Simulation summary

* Heusler ScPd$_2$In: r2SCAN meta-GGA unit-cell volume (16 atoms) 278.6 Å³
* PbSnZr2O6 (space group P4/mmm): revPBE unit-cell volume 148.1 Å³, number of atoms in the cell 10, volume per atom 14.81 Å³
* PdAgN2 (space group R-3m): r2SCAN meta-GGA unit-cell volume (hexagonal axes, 12 atoms) 150.8 Å³, volume per atom 12.57 Å³
* Ni1 Pt5 Zn4 (space group P4/mmm): DFT (PBEsol) unit-cell volume 137.6 Å³, number of formula units Z 1